Simulation summary

DFT-r2SCAN gives cubic ScTiCo<sub>4</sub> [F-43m, no. 216] an electron occupation of the 3d subshell per scandium atom of 2.0, a centre of gravity of the occupied Sc 3d states with respect to the Fermi energy of -2.36 eV, an electron occupation of the 3d subshell per titanium atom of 2.9, a centre of gravity of the occupied Ti 3d states with respect to the Fermi energy of -2.11 eV, an electron occupation of the 3d subshell per cobalt atom of 7.8 and a centre of gravity of the occupied Co 3d states with respect to the Fermi energy of -2.62 eV.
r2SCAN+rVV10 gives monoclinic Sr<sub>2</sub>PaCl<sub>8</sub> [C2/m, no. 12] an effective mass of electrons of 9.50 m_0.